Q: What does r2SCAN+rVV10 give for K₂Si₇As₆ (C2/m, no. 12)?
A: The modulus of elasticity in shear is 16 GPa and the Young's modulus E is 41 GPa.

Experiment gives FeOF (rutile, P42/mnm) a density of 4.55 g/cm³ (single crystal, X-ray density, X-ray cell).
Task: estimate the r2SCAN+U result for FeOF (Pmn2₁, no. 31).
Answer: mass density 4.55 g/cc and E_compound − E_competing phases 7 meV atom⁻¹